DFT results

Q: What does hybrid DFT (HSE06) give for Bi2Pb2S3Po2 (space group P-3m1, no. 164)?
A: The calculated minimum vertical band gap is 0.621 eV and the hole effective mass m_h* harmonically averaged over directions is 0.141 m₀.

Q: What does r²SCAN+U give for UNaBr6 (space group C2, no. 5)?
A: The electron DOS effective mass is 19 m₀, the conduction band effective density of states N_c at room temperature is 2.1e+21 cm⁻³, the energy of the next same-spin conduction band above the lowest conduction band is 0.00 eV, the hole mass is 3.2 m₀, the density-of-states mass m_d* for holes is 4.1 m₀ and the hole effective density of states (Nv) at room temperature is 2.1e+20 cm⁻³.